Computed values

## strontium zirconium tin oxide Sr4Zr3SnO12 (P4/mmm), at 2 GPa
DFT (PBEsol) results
calculated band gap: 3.2 eV

## tin arsenide (C2/m)
HSE06+D3(BJ) results
calculated band gap: 0.5 eV

## NaAlSiO4 (Pca21)
r2SCAN meta-GGA results
calculated band gap: 5.4 eV

## LiV6OF23 (P1)
r2SCAN+U+rVV10 results
calculated band gap: 0.1 eV

## Mg2Hf(CN2)N2 (P-3m1)
DD-r2SCANH with spin-orbit coupling results
calculated band gap: 3.4 eV

## chalcopyrite GaAlAs2
HSE06 hybrid DFT results
calculated band gap: 2.1 eV

## rubidium calcium protactinium sulfide Rb2CaPaS4 (P2/m)
HSE06 hybrid DFT results
calculated band gap: 2.0 eV

## intermetallic HfPt2 (Fm-3m)
HSE06 hybrid DFT results
calculated band gap: 0.0 eV

## Cd4MgS4Se (R3m), +2.4% biaxial strain in the (11-20) plane
DSH results
calculated band gap: 2.1 eV

## Sc3AlN4 (I4/mmm), -1% biaxial strain in the (001) plane
HSE06 hybrid DFT results
calculated band gap: 1.4 eV

## Ga8Al7SbAs16 (I-42m)
HSE06 hybrid DFT results
calculated band gap: 0.3 eV

## ZnxNi1−xCr2O4 (x = 0.25) (Fd-3m), random solid solution
HSE06 hybrid DFT results
calculated band gap: 3.7 eV

## Co3PtSi8 (Pm-3m)
r2SCAN meta-GGA results
calculated band gap: 0.0 eV

## K3La(BO3)2 (Pnnm)
HSE06 hybrid DFT results
calculated band gap: 4.7 eV

## strontium calcium copper arsenide SrCaCu2As2 (P-3m1)
HSE06 hybrid DFT results
calculated band gap: 0.5 eV

## Zn7Ge(SH)8Cl8 (P1)
r2SCAN meta-GGA results
calculated band gap: 3.8 eV